First-principles data

We ran rVV10 on rhombohedral Sb2 Sn1 Te4 [R-3m] and found that its theoretical energy gap between occupied and unoccupied states is 0.111 eV. When Mo on the P site in chalcopyrite-type CuPN2 (25% Mo doping) is calculated with r2SCAN, the theoretical energy gap between occupied and unoccupied states is 0.051 eV. We ran GW (G0W0 from HSE06) on Mn on the Mo site in scheelite-type BaMoO4 (sublattice concentration 1/4) and found that its theoretical energy gap between occupied and unoccupied states is 3.233 eV. We ran SCAN+rVV10 on a neutral S vacancy (site 3 of 5) in trigonal Mo1 S5 Te1 W2 [P3m1] (36-atom supercell) and found that its theoretical energy gap between occupied and unoccupied states is 0.000 eV. When K on the Sr site in cubic Au4 Sn1 Sr1 [F-43m] (sublattice concentration 1/4) is calculated with HSE06, the theoretical energy gap between occupied and unoccupied states is 0.000 eV.